Simulation summary

BaSmAl4 (F-43m)
functional: r²SCAN
cell volume: 550.8 Å³
number of formula units Z: 4

Cs2PbGeCl6 (Fm-3m)
functional: GGA-PBEsol
cell volume: 1269 Å³
number of formula units Z: 4

ordered GaSb0.5P0.5 (P-4m2)
functional: DFT-LDA
volume of the conventional unit cell: 94.09 Å³
number of atoms in the cell: 4
volume per atom: 23.52 Å³

Sn2CdSeTe2 (P3m1)
functional: PET-OMat-S (machine-learned potential)
volume of the unit cell (6 atoms): 180.6 Å³

MgSc2Ir (P4/mmm)
functional: HSE03+SOC
volume of the conventional unit cell: 82.81 Å³
number of atoms in the cell: 4

TlZnInS3 (P21/m)
functional: r2SCAN+rVV10
cell volume V (Z = 2): 286.4 Å³
volume per atom: 23.87 Å³

CuAgGa4As2Te4 (C222)
functional: vdW-DF2
unit-cell volume (Z = 2): 736.5 Å³

A15 V3Ir
functional: GGA-PBEsol
unit-cell volume: 105.7 Å³
number of formula units Z: 2